We ran r2SCAN on BC6 (R-3m) and found that its incompressibility is 398 GPa.
We ran PBE on V12S7 (P-6, no. 174) and found that its incompressibility is 190 GPa.